ZB InP, substitutional titanium on the indium site (Ti_In) / r2SCAN, against HSE06's band edges / position of the defect's donor level below E_CBM 0.45 eV / distance of the deepest charge transition level from the closer band edge 0.45 eV
ordered CdSe0.8S0.2 in P3m1, substitutional bismuth on the sulfur site (Bi_S) / r2SCAN+rVV10, against HSE06's band edges / position of the defect's donor level below E_CBM 1.06 eV / acceptor level above the VBM 1.03 eV / distance of the deepest charge transition level from the closer band edge 0.54 eV / defect-related photoluminescence (PL) peak energy 0.71 eV / classical capture barrier height in the configuration coordinate diagram 0.40 eV
NaAg3HfTe4 in P-43m, interstitial hydrogen atom (H_i) / r2SCAN, against HSE06's band edges / position of the defect's donor level below E_CBM 1.64 eV / acceptor level above the VBM 0.99 eV / distance of the deepest charge transition level from the closer band edge 0.99 eV / E_f(H_i⁺, EF = E_VBM) 1.26 eV
ordered In1.5Ga0.5O3 in Ia-3, interstitial nitrogen atom (N_i) / r2SCAN, against HSE06's band edges / position of the defect's donor level below E_CBM 0.77 eV / distance of the deepest charge transition level from the closer band edge 0.79 eV
wurtzite InAs in P63mc, interstitial magnesium atom (Mg_i) / a hydrogen-like model (on r2SCAN+rVV10's band mass) (remark: a hydrogen-like estimate) / position of the defect's donor level below E_CBM 0.00 eV / distance of the deepest charge transition level from the closer band edge 0.01 eV
ZnTe in P6422, interstitial Co / r2SCAN+rVV10, against HSE06's band edges / position of the defect's donor level below E_CBM 0.26 eV / distance of the deepest charge transition level from the closer band edge 0.26 eV
Y3CuSiSe7 in P63, substitutional arsenic on the selenium site (As_Se) / r2SCAN, against HSE06's band edges / position of the defect's donor level below E_CBM 2.26 eV / acceptor level above the VBM 0.64 eV / distance of the deepest charge transition level from the closer band edge 0.64 eV / classical capture barrier height in the configuration coordinate diagram 1.24 eV
Sr2Hf3O8 in C2/m, interstitial Co / r2SCAN, against HSE06's band edges / position of the defect's donor level below E_CBM 1.32 eV / acceptor level above the VBM 5.23 eV / distance of the deepest charge transition level from the closer band edge 2.70 eV